Simulation summary

According to r2SCAN+U, scaled to measurement, barium magnesium tetrafluoride (Cmc21, No. 36) has a Mn²⁺ emission energy (r2SCAN+U) of 2.06 eV.
According to r2SCAN+U, scaled to measurement, Na7Mg8Au7HfSn3Sb2O28 (P1) has a Mn²⁺ emission energy (r2SCAN+U) of 1.66 eV.
According to r2SCAN+U, scaled to measurement, ZnSCl2 (C2, No. 5) has a Mn²⁺ emission energy (r2SCAN+U) of 2.40 eV.
At the r2SCAN+U, scaled to measurement level, Cd4B6O13 (I-43m, No. 217) shows a Mn²⁺ emission energy (r2SCAN+U) of 2.25 eV.